Computed values

InAl3SbAs3 in P3m1 | PET-OMAD-S (machine-learned potential) | volume of the conventional unit cell 205.5 Å³ | number of formula units Z 1
tetragonal MgBeGe2P4 in I-4, No. 82 | SG4 | conventional cell volume (16 atoms) 309.4 Å³
trigonal W3Te2S4 in P3m1, No. 156 | r2SCAN+rVV10 | unit cell volume (9 atoms) 188.7 Å³
orthorhombic VRh2Ir in Ama2, No. 40 | r²SCAN | unit cell volume (16 atoms) 216.5 Å³